Calculated properties

Q: What does r²SCAN+rVV10 give for AgAuSn₂Te₄ (space group P2/m)?
A: The tin 5p occupation number per atom is 2.1, the tellurium 5s occupation number per atom is 1.8, the tellurium 5s band centre (filled states only, Fermi level at zero) is -11.46 eV, the tellurium 5p occupation number per atom is 4.3 and the tellurium 5p band centre (filled states only, Fermi level at zero) is -3.10 eV.

Task: estimate the r²SCAN+U result for Ba₄CrNb₃O₁₂ (space group Im3̄m).
Answer: barium 5p occupation number per atom 5.9, barium 5p band centre (filled states only, Fermi level at zero) -13.51 eV, chromium 3d occupation number per atom 4.1, chromium 3d band centre (filled states only, Fermi level at zero) -4.32 eV, niobium 4d occupation number per atom 2.8 and niobium 4d band centre (filled states only, Fermi level at zero) -5.65 eV

Task: estimate the r²SCAN+rVV10 result for C2H7N4SBr (space group P-1).
Answer: carbon 2p occupation number per atom 1.8, carbon 2p band centre (filled states only, valence band top at zero) -6.55 eV, hydrogen 1s occupation number per atom 0.5, hydrogen 1s band centre (filled states only, valence band top at zero) -8.06 eV, nitrogen 2p occupation number per atom 3.8 and nitrogen 2p band centre (filled states only, valence band top at zero) -5.92 eV

Task: estimate the r2SCAN result for CaTiPd₂ (space group P4/mmm).
Answer: titanium 3d occupation number per atom 2.8, titanium 3d band centre (filled states only, Fermi level at zero) -2.27 eV, palladium 4d occupation number per atom 9.4 and palladium 4d band centre (filled states only, Fermi level at zero) -3.52 eV

Q: What does r²SCAN+rVV10 give for RbCuPaS₃ (space group Cmcm)?
A: The rubidium 4p occupation number per atom is 6.0, the rubidium 4p band centre (filled states only, valence band top at zero) is -11.97 eV, the copper 3d occupation number per atom is 9.7, the copper 3d band centre (filled states only, valence band top at zero) is -3.10 eV, the protactinium 6d occupation number per atom is 2.5 and the protactinium 5f occupation number per atom is 1.9.

Q: What does r2SCAN give for La₄InSn₃ (space group Pmm2)?
A: The lanthanum 5d occupation number per atom is 2.1, the lanthanum 5d band centre (filled states only, Fermi level at zero) is -1.58 eV, the lanthanum 4f occupation number per atom is 0.1, the lanthanum 4f band centre (filled states only, Fermi level at zero) is -1.35 eV, the indium 5s occupation number per atom is 1.2 and the indium 5s band centre (filled states only, Fermi level at zero) is -5.35 eV.

Task: estimate the r2SCAN result for In4Ga5 (space group I4/mmm).
Answer: gallium 4p occupation number per atom 1.8 and gallium 4p band centre (filled states only, Fermi level at zero) -3.87 eV

Task: estimate the r2SCAN result for BaMnAgP (space group P4/nmm).
Answer: barium 5p occupation number per atom 6.0, barium 5p band centre (filled states only, Fermi level at zero) -14.49 eV, manganese 3d occupation number per atom 5.6, manganese 3d band centre (filled states only, Fermi level at zero) -3.67 eV, silver 4d occupation number per atom 9.9 and silver 4d band centre (filled states only, Fermi level at zero) -4.88 eV

Task: estimate the r2SCAN result for Nd₂Ni₁₂As₇ (space group P6̄).
Answer: arsenic 4p occupation number per atom 3.8 and arsenic 4p band centre (filled states only, Fermi level at zero) -4.87 eV

Q: What does r2SCAN give for La2Ag3 (space group Cmcm)?
A: The lanthanum 5d occupation number per atom is 2.3, the lanthanum 5d band centre (filled states only, Fermi level at zero) is -1.70 eV, the lanthanum 4f occupation number per atom is 0.1, the lanthanum 4f band centre (filled states only, Fermi level at zero) is -1.68 eV, the silver 4d occupation number per atom is 9.8 and the silver 4d band centre (filled states only, Fermi level at zero) is -5.10 eV.

Q: What does r2SCAN give for Ca₄Ag₂Sn (space group R3̄m)?
A: The silver 4d occupation number per atom is 9.9, the silver 4d band centre (filled states only, Fermi level at zero) is -5.11 eV, the tin 5s occupation number per atom is 1.7, the tin 5s band centre (filled states only, Fermi level at zero) is -7.26 eV, the tin 5p occupation number per atom is 4.2 and the tin 5p band centre (filled states only, Fermi level at zero) is -1.85 eV.

Task: estimate the r2SCAN result for La2Au2Si3 (space group Cmcm).
Answer: silicon 3p occupation number per atom 2.9 and silicon 3p band centre (filled states only, Fermi level at zero) -3.42 eV

Q: What does r²SCAN+rVV10 give for BaPdPtBi2 (space group P21/m)?
A: The barium 5p occupation number per atom is 6.0, the barium 5p band centre (filled states only, Fermi level at zero) is -13.68 eV, the palladium 4d occupation number per atom is 9.4, the palladium 4d band centre (filled states only, Fermi level at zero) is -2.79 eV, the platinum 5d occupation number per atom is 9.2 and the platinum 5d band centre (filled states only, Fermi level at zero) is -3.25 eV.

Task: estimate the r2SCAN result for K3La(BO3)2 (space group Pnnm).
Answer: potassium 3p occupation number per atom 6.0, potassium 3p band centre (filled states only, valence band top at zero) -12.61 eV, lanthanum 5d occupation number per atom 1.2, lanthanum 5d band centre (filled states only, valence band top at zero) -3.11 eV, lanthanum 4f occupation number per atom 0.2 and lanthanum 4f band centre (filled states only, valence band top at zero) -2.10 eV

Task: estimate the r2SCAN result for Sr₂PN₃ (space group Cmce).
Answer: phosphorus 3p occupation number per atom 1.4, phosphorus 3p band centre (filled states only, valence band top at zero) -5.84 eV, nitrogen 2p occupation number per atom 4.6 and nitrogen 2p band centre (filled states only, valence band top at zero) -2.49 eV

Task: estimate the r²SCAN+rVV10 result for GaGeSe3 (space group P-31m).
Answer: selenium 4p occupation number per atom 4.3 and selenium 4p band centre (filled states only, valence band top at zero) -2.48 eV

Q: What does r2SCAN give for Ca3YGa4 (space group P4/mmm)?
A: The yttrium 4d occupation number per atom is 2.1, the yttrium 4d band centre (filled states only, Fermi level at zero) is -2.24 eV, the gallium 4s occupation number per atom is 1.5, the gallium 4s band centre (filled states only, Fermi level at zero) is -6.00 eV, the gallium 4p occupation number per atom is 2.6 and the gallium 4p band centre (filled states only, Fermi level at zero) is -1.62 eV.

Q: What does r2SCAN give for LiRu2O4 (space group Pnma)?
A: The ruthenium 4d occupation number per atom is 6.2, the ruthenium 4d band centre (filled states only, Fermi level at zero) is -3.31 eV, the oxygen 2p occupation number per atom is 4.9 and the oxygen 2p band centre (filled states only, Fermi level at zero) is -5.25 eV.

Q: What does r²SCAN+rVV10 give for cadmium antimonide (space group Pbca)?
A: The cadmium 4d occupation number per atom is 10, the cadmium 4d band centre (filled states only, valence band top at zero) is -9.20 eV, the antimony 5s occupation number per atom is 1.8, the antimony 5s band centre (filled states only, valence band top at zero) is -9.47 eV, the antimony 5p occupation number per atom is 4.1 and the antimony 5p band centre (filled states only, valence band top at zero) is -2.69 eV.

Q: What does r2SCAN give for CaLa₂Sn (space group P4/mmm)?
A: The tin 5p occupation number per atom is 3.3 and the tin 5p band centre (filled states only, Fermi level at zero) is -1.90 eV.

Q: What does r2SCAN give for Y2O2(SeO4) (space group I41/acd)?
A: The yttrium 4d occupation number per atom is 1.2, the yttrium 4d band centre (filled states only, valence band top at zero) is -2.29 eV, the selenium 4p occupation number per atom is 1.4, the selenium 4p band centre (filled states only, valence band top at zero) is -6.53 eV, the oxygen 2p occupation number per atom is 4.9 and the oxygen 2p band centre (filled states only, valence band top at zero) is -2.52 eV.

Task: estimate the r2SCAN result for LaCu₂Al₁₀ (space group Fmmm).
Answer: lanthanum 5d occupation number per atom 2.5, lanthanum 5d band centre (filled states only, Fermi level at zero) -2.78 eV, lanthanum 4f occupation number per atom 0.2, lanthanum 4f band centre (filled states only, Fermi level at zero) -1.15 eV, copper 3d occupation number per atom 9.7 and copper 3d band centre (filled states only, Fermi level at zero) -4.16 eV

Task: estimate the r2SCAN result for Mg31ZnO32 (space group Pm-3m).
Answer: zinc 3d occupation number per atom 10, zinc 3d band centre (filled states only, valence band top at zero) -4.13 eV, oxygen 2p occupation number per atom 5.5 and oxygen 2p band centre (filled states only, valence band top at zero) -1.97 eV

Q: What does r²SCAN+rVV10 give for PtSe₂F (space group P1̄)?
A: The platinum 5d occupation number per atom is 8.5, the platinum 5d band centre (filled states only, valence band top at zero) is -3.47 eV, the selenium 4p occupation number per atom is 3.9, the selenium 4p band centre (filled states only, valence band top at zero) is -3.39 eV, the fluorine 2p occupation number per atom is 5.4 and the fluorine 2p band centre (filled states only, valence band top at zero) is -5.07 eV.

Q: What does r2SCAN give for Fe₄Pt₅Au (space group P4/mmm)?
A: The iron 3d occupation number per atom is 6.5, the iron 3d band centre (filled states only, Fermi level at zero) is -3.38 eV, the platinum 5d occupation number per atom is 9.1, the platinum 5d band centre (filled states only, Fermi level at zero) is -3.59 eV, the gold 5d occupation number per atom is 9.7 and the gold 5d band centre (filled states only, Fermi level at zero) is -4.43 eV.

Task: estimate the r²SCAN+rVV10 result for Bi2SeS2 (space group R-3m).
Answer: bismuth 6s occupation number per atom 2.0, bismuth 6s band centre (filled states only, valence band top at zero) -10.13 eV, bismuth 6p occupation number per atom 2.2, selenium 4p occupation number per atom 4.7, selenium 4p band centre (filled states only, valence band top at zero) -2.17 eV and sulfur 3p occupation number per atom 4.6

Q: What does r²SCAN+rVV10 give for (NO)(SO₃Cl) (space group P2₁/c)?
A: The oxygen 2p occupation number per atom is 4.3 and the oxygen 2p band centre (filled states only, valence band top at zero) is -3.40 eV.

Task: estimate the r2SCAN result for ZrCuInGa (space group Pmmm).
Answer: indium 5p occupation number per atom 2.2, indium 5p band centre (filled states only, Fermi level at zero) -3.48 eV, gallium 4s occupation number per atom 1.1, gallium 4s band centre (filled states only, Fermi level at zero) -6.49 eV, gallium 4p occupation number per atom 2.3 and gallium 4p band centre (filled states only, Fermi level at zero) -3.04 eV

Task: estimate the r2SCAN result for CoRh₃Ir₁₂ (space group P4/mmm).
Answer: cobalt 3d occupation number per atom 7.6, cobalt 3d band centre (filled states only, Fermi level at zero) -2.88 eV, rhodium 4d occupation number per atom 8.1, rhodium 4d band centre (filled states only, Fermi level at zero) -3.62 eV, iridium 5d occupation number per atom 7.8 and iridium 5d band centre (filled states only, Fermi level at zero) -3.80 eV

Q: What does r2SCAN give for BaGeSi (space group Pmmm)?
A: The barium 5p occupation number per atom is 6.0, the barium 5p band centre (filled states only, Fermi level at zero) is -13.74 eV, the germanium 4s occupation number per atom is 1.6, the germanium 4s band centre (filled states only, Fermi level at zero) is -8.14 eV, the germanium 4p occupation number per atom is 3.3 and the germanium 4p band centre (filled states only, Fermi level at zero) is -2.42 eV.

Task: estimate the r2SCAN result for Ba₂Ca₃Al₃Ge₄ (space group P6̄2m).
Answer: barium 5p occupation number per atom 6.0, barium 5p band centre (filled states only, Fermi level at zero) -13.91 eV, aluminum 3p occupation number per atom 2.5, aluminum 3p band centre (filled states only, Fermi level at zero) -3.09 eV, germanium 4s occupation number per atom 1.5 and germanium 4s band centre (filled states only, Fermi level at zero) -8.52 eV

Task: estimate the r2SCAN result for Sn2AsP (space group Amm2).
Answer: tin 5s occupation number per atom 1.5, tin 5s band centre (filled states only, Fermi level at zero) -7.02 eV, tin 5p occupation number per atom 2.1, arsenic 4s occupation number per atom 1.6, arsenic 4s band centre (filled states only, Fermi level at zero) -11.13 eV and arsenic 4p occupation number per atom 3.6